Simulation summary

## TiPdTe4 in #10
r2SCAN+rVV10 results
calculated band gap with spin-orbit coupling: 0.00 eV